Sn(IO3)4 in P-1 was studied in r²SCAN+rVV10 shifted to the HSE06 gap, where its onset of direct absorption at 1 per μm equals 4.40 eV, its theoretical onset above band gap equals 0.19 eV, its onset of direct absorption at 10 per μm equals 4.73 eV, its direct absorption at 589 nm equals 0.00 per μm and its efficiency of an ideal solar cell 0.5 μm thick by direct absorption equals 0.0 %.

Within DFT-PBEsol, a (112̄0) slab of rhombohedral C₂SiW in R3m, no. 160 (4.6 Å thick film) is found to have a density of states within about 0.2 eV of the Fermi level of 0.456 states/eV per atom.